Simulation summary

r2SCAN+rVV10 run on PdGeS3 in C2/m, monoclinic, temp. 300 K finished: median speed (heat carriers along the best direction) = 2.8 km/s, median lifetime (heat carriers along the best direction) = 22 ps